{"formula": "Ca-Ti-Pd compound CaTiPd2", "sg": "P4/mmm", "xc": "DFT (r2SCAN)", "ε′(633 nm)": -3.9, "imaginary part of the relative permittivity at 633 nm": 14}
{"formula": "Rb3Np2HfS6", "sg": "C2/m", "xc": "r²SCAN+rVV10", "E_form [eV atom⁻¹]": -1.82}
{"formula": "thallium gallium bromide TlGaBr3", "sg": "P2_1/c", "xc": "r²SCAN+rVV10", "formation energy relative to the convex hull [meV per atom]": 0.0, "crystal binding energy relative to isolated atoms [eV atom⁻¹]": 2.90, "D_calc [g cm⁻³]": 5.24, "E_form (SOC) [eV atom⁻¹]": -0.900}
{"formula": "gallium sulfide GaS", "sg": "R-3m", "case": "hole carriers", "xc": "r²SCAN + SOC", "maximum power factor per unit relaxation time (PF/τ) at room temperature [×10¹⁰ W/(m K² s)]": 7.3, "maximum power factor per unit relaxation time (PF/τ) at 600 K [×10¹⁰ W/(m K² s)]": 17, "maximum power factor per unit relaxation time (PF/τ) at 900 K [×10¹⁰ W/(m K² s)]": 28}
{"formula": "NiNb2O6", "sg": "P42/mnm", "case": "(100) surface, ending in 3 O over NiNb2, from the bulk band edges", "xc": "hybrid DFT (HSE06)", "E_vac − E_VBM [eV]": 8.88}
{"formula": "Ba4OCl6", "sg": "P6_3mc", "case": "calculated at 300 K", "xc": "r²SCAN+rVV10", "median mean free path (MFP) of heat-conducting phonons [nm]": 20, "median group velocity v_g of the heat carriers [km/s]": 1.6, "thermal-conductivity-weighted median phonon lifetime [ps]": 10}
{"formula": "magnesiotaaffeite-2N'2S (Mg3BeAl8O16)", "xc": "DFT (r2SCAN)", "E_form [eV atom⁻¹]": -3.23}
{"formula": "junction between Zn0.875Cd0.125Se0.3125Te0.6875 and In0.4375Al0.4375Ga0.125As0.375P0.125Sb0.5 (substrate: ZnTe(110))", "xc": "HSE06 + SOC", "remark": "this method failed a lab check: barrier for electrons", "barrier height for electrons going from Zn0.875Cd0.125Se0.3125Te0.6875 to In0.4375Al0.4375Ga0.125As0.375P0.125Sb0.5 [eV]": -0.168}
{"formula": "RbPuO(PO4)", "sg": "C2/c", "xc": "DFT (r2SCAN)", "magnetic moment [μB per atom]": 0.50}
{"formula": "In4AlP3Sb2", "sg": "Imm2", "xc": "DFT (r2SCAN)", "D_calc [g cm⁻³]": 4.862, "mean nearest-neighbor separation [angstrom]": 2.603, "lattice constant a [angstrom]": 4.288, "unit-cell parameter b [angstrom]": 4.317, "cell length c [angstrom]": 30.35, "average distance from the P site to its 4 nearest neighbors [angstrom]": 2.566}
{"formula": "Cu-Au-Ga compound CuAuGa", "sg": "P4_2/mmc", "xc": "DFT (r2SCAN)", "abs. cross section per particle volume (small sphere in water, 400–700 nm) [μm²/μm³]": 17, "abs. cross section per particle volume (small sphere in water, 700–1350 nm) [μm²/μm³]": 4.8}
{"formula": "Zn16Si16Sb31O", "sg": "C2", "xc": "HSEsol", "magnetic moment [μB per atom]": 0.00}
{"formula": "cesium sodium strontium chloride CsNaSr2Cl6", "sg": "R3", "xc": "r²SCAN+rVV10", "m_e* (∥ ab) [m₀]": 0.46, "m_e* along c [m₀]": 0.44}
{"formula": "TiAs", "sg": "P63/mmc", "case": "+4.5% uniaxial strain along [11-20]", "xc": "PBEsol+DMFT", "maximum long-time d-shell magnetic moment in the paramagnetic phase [Bohr magnetons]": 0.131, "highest instantaneous on-site magnetic moment of the d electrons [Bohr magnetons]": 1.619, "effective mass enhancement": 1.211}
{"formula": "monoclinic HfSe3(001) with a rhombohedral ZnPdF6(01-12) overlayer", "xc": "r²SCAN+rVV10", "work of interfacial separation [J m-2]": 0.305, "minimum interfacial distance [angstrom]": 2.59, "interfacial dipole energy [eV]": 2.07}
{"formula": "R-3m YOF(0001) on Fm-3m PbSe(111)", "xc": "r²SCAN+rVV10", "work of interfacial separation [J m-2]": 0.193, "minimum interfacial distance [angstrom]": 2.86, "interfacial dipole energy [eV]": -0.103}
{"formula": "monolayer PtSe2 on Zr(0001)", "xc": "r²SCAN+rVV10", "unrelaxed W_sep [J m-2]": 2.476, "interfacial separation d_int [angstrom]": 2.226, "WF of the contact [eV]": 4.337, "vacuum level (VL) shift due to the added sheet [eV]": 0.648}
{"formula": "Ni-Pt-Au compound NiPt4Au", "sg": "P4/mmm", "xc": "DFT (r2SCAN)", "CIELAB lightness L*": 86, "CIE a*": 2, "b* (CIELAB color)": 5, "chroma (C*_ab)": 5}
{"formula": "Mn-Co compound Mn3Co2", "sg": "R-3m", "xc": "DFT (r2SCAN)", "number of 3d electrons per manganese atom in filled states": 5.7, "centroid of the occupied Mn 3d PDOS (E_F = 0) [eV]": -2.92, "number of 3d electrons per cobalt atom in filled states": 7.8, "centroid of the occupied Co 3d PDOS (E_F = 0) [eV]": -2.28}
{"formula": "C15 NaAu2", "xc": "DFT (r2SCAN)", "unscreened free-carrier plasma energy ħω_p [eV]": 5.81, "quasi-static Q_LSPR (−ε_1/ε_2) at 633 nm": 1.8, "absorptance averaged over the solar spectrum in the opaque limit [%]": 32, "daylight transmission at 10 nm thickness [%]": 49, "average interband ε₂ between 800 and 2500 nm": 25}
{"formula": "rutile MoO2", "sg": "P42/mnm", "xc": "r²SCAN+U+rVV10", "largest atomic magnetic moment [Bohr magnetons]": 1.23, "magnetisation μ_0M [T]": 0.68, "magnitude of the spin polarisation of the Fermi-level density of states [%]": 100, "lowest energy among non-FM spin configurations, referenced to FM [meV per magnetic atom]": 98}
{"formula": "amorphous Si58Y37Al5 oxynitride with 23% N", "xc": "DFT (r2SCAN)", "remark": "a learned potential made the glass", "energy of formation [eV atom⁻¹]": -2.796}
{"formula": "BaZn2(PO4)2", "sg": "P21/c", "xc": "DFT (r2SCAN)", "E_form [eV atom⁻¹]": -2.51}
{"formula": "CsLiSO4", "sg": "Pnma", "xc": "DFT (r2SCAN)", "E_form [eV atom⁻¹]": -2.06}
{"formula": "Sc-Co-Ru compound Sc4CoRu3", "sg": "I4/mmm", "xc": "DFT (r2SCAN)", "11 component of the elastic stiffness tensor in Voigt notation [GPa]": 208, "12 component of the elastic stiffness tensor in Voigt notation [GPa]": 114, "13 component of the elastic stiffness tensor in Voigt notation [GPa]": 77.1, "33 component of the elastic stiffness tensor in Voigt notation [GPa]": 229, "44 component of the elastic stiffness tensor in Voigt notation [GPa]": 47.9, "66 component of the elastic stiffness tensor in Voigt notation [GPa]": 83.9}
{"formula": "chalcopyrite BeSiAs2", "sg": "I-42d", "case": "As-on-Si antisite defect", "xc": "r²SCAN with HSE06 band edges", "ZPL energy for hole capture by the 0 charge state [eV]": 1.06, "Franck-Condon shift d_FC for capture of a hole by a center of charge 0 [eV]": 0.13, "avg. phonon energy (h⁺ capture at q = 0) [meV]": 36, "lower bound to the Huang-Rhys S factor for hole capture at a centre in charge state 0": 3.6, "classical barrier for nonradiative hole capture in charge state 0 [eV]": 1.65, "luminescence band maximum for radiative capture of a hole by the defect with charge 0 [eV]": 0.93}
{"formula": "CuFeO3", "sg": "P212121", "xc": "r²SCAN+U+rVV10", "spin-spiral energy gain over the lowest collinear state [meV per magnetic atom]": 0.0, "twist rate of the spin spiral [° per nm]": 0, "angular deviation δθ from collinearity for the nearest twisted spin pair in the magnetic spiral [degrees]": 0.00, "proportion of the spin-twist energy penalty cancelled by competing interactions [%]": 0.00}
{"formula": "TiS", "sg": "I41md", "xc": "DFT (r2SCAN)", "EFG V_zz (Ti) [×10²¹ V/m²]": 0.96, "(V_xx − V_yy)/V_zz at the Ti site": 0.21, "Ti quadrupolar coupling magnitude [MHz]": 5.76, "highest-frequency Ti NQR line [MHz]": 1.23, "EFG V_zz (S) [×10²¹ V/m²]": 1.07, "(V_xx − V_yy)/V_zz at the S site": 0.80}
{"formula": "palladium antimonide Pd3Sb", "sg": "Pmmn", "xc": "DFT (r2SCAN)", "imaginary part of the dielectric constant due to interband transitions at 3 eV": 10, "imaginary part of the dielectric constant due to interband transitions at 5 eV": 6.0}
{"formula": "Sr2Pd3Ga4Sn", "sg": "P-4m2", "xc": "DFT (r2SCAN)", "mean Sr Bader volume [Å^3]": 18.7, "mean Pd Bader volume [Å^3]": 24.0, "mean Ga Bader volume [Å^3]": 18.5, "mean Sn Bader volume [Å^3]": 25.1}
{"formula": "PtSeSO8", "sg": "Cm", "xc": "rVV10", "remark": "doubtful: it relaxed to a cell whose proportions differ from the given one's by over 8%", "conduction-band effective mass [m₀]": 2.04}
{"formula": "indium tin fluoride InSnF5", "sg": "Immm", "xc": "DFT (r2SCAN)", "formation energy relative to the convex hull [meV per atom]": 83, "crystal binding energy relative to isolated atoms [eV atom⁻¹]": 3.99, "D_calc [g cm⁻³]": 4.35, "E_form (SOC) [eV atom⁻¹]": -2.544}